Compound; Space group; System; Method; Remark; Result
MoNi2Pd6; C2/m; -; DFT (r2SCAN); -; worst-axis ρ0λ 23.9 ×10⁻¹⁶ Ω m²
NaSr6Mg23; Fm-3m; (110) surface; DFT (r2SCAN); -; E_surf 0.65 J/m²
ZrPt6Zn; P4/mmm; -; DFT (r2SCAN); -; "elastic constant C11 326 GPa; elastic constant C12 185 GPa; elastic constant C13 196 GPa; elastic constant C33 320 GPa; elastic constant C44 111 GPa; elastic constant C66 100 GPa"
Al1 Ca2 Ir3; R3̄m; -; DFT (r2SCAN); -; "Fermi-level DOS including spin-orbit effects 0.83 per eV per atom; cohesive energy with SOC 5.13 eV atom⁻¹"
C4 Ta1 Ti4; I4/m; Niᵢ center; DFT (r2SCAN); -; "binding energy of a single interstitial Ni atom -2.18 eV; ΔV on adding one Ni atom 9.1 Å³; change in total magnetization of the cell upon insertion of one Ni atom 0.00 μ_B"
N1 Ti3 Zn1; Pm3̄m; copper dissolved at low concentration; DFT (r2SCAN); "it replaces Zn; with a chemical potential of -0.54 eV for the replaced atom"; E_sol relative to the pure solute element -0.10 eV
Ag2 Al3 Hf1 Ir1 Zr2; Amm2; -; DFT (r2SCAN); metallic, and in good metals electrons carry most of the heat; "B/G ratio 2.29; longitudinal elastic wave velocity (vl) 4.99 km/s; shear sound velocity 2.62 km/s; Debye-averaged speed of sound 2.93 km/s; θ_Debye 332 K; amorphous limit of the lattice thermal conductivity 0.82 W m-1 K-1"
SrYCuTeS2; Cmcm; -; r2SCAN+rVV10; -; "average partial charge on strontium by Bader partitioning 1.53 e; average partial charge on yttrium by Bader partitioning 1.96 e; average partial charge on copper by Bader partitioning 0.24 e; average partial charge on tellurium by Bader partitioning -1.09 e; average partial charge on sulfur by Bader partitioning -1.32 e"